Calculated properties

According to r2SCAN+rVV10, InGe₂As (010) (space group Pmn2₁, #31) has a surface ionization energy of 4.46 eV.

According to r2SCAN+U, Ca₂MnO₄ (001) (space group I4₁/acd, #142) (top layer O, then Ca, from the bulk band edges) has a surface ionization energy of 4.43 eV.

At the vdW-DF-cx level, the (100) surface of InP (space group P42/mnm) (17.9 Å film) shows a surface ionization energy of 5.33 eV. In the lab, InP (F-43m) shows a surface ionisation energy of 5.65 eV ((100) face, cleaned and annealed surface, UV photoemission).

According to HSE06 hybrid DFT, ZnGa₂SiAs₄ (101) (space group I4̄2m, #121) (top layer half a plane of Zn, then As, from the bulk band edges) has a surface ionization energy of 5.15 eV.

According to r2SCAN meta-GGA, the (011̄) facet of BiMgO(AsO₄) (space group P1̄, #2) (top layer O, then O, from the bulk band edges) has a surface ionization energy of 8.14 eV.

At the r2SCAN meta-GGA level, Sr₂Cu(PO₄)₂ (201̄) (space group C2/m, #12) (top layer Sr, then O, from the bulk band edges) shows a surface ionization energy of 4.92 eV.

At the r2SCAN+rVV10 level, CuInSnSe₄ (001) (space group I4̄, #82) (top layer Sn, then 2 Se, from the bulk band edges) shows a surface ionization energy of 4.68 eV.

At the HSE06 hybrid DFT level, Ag₃SbF₁₂ (001) (space group P1̄, #2) (top layer F, then 2 F, from the bulk band edges) shows a surface ionization energy of 9.64 eV.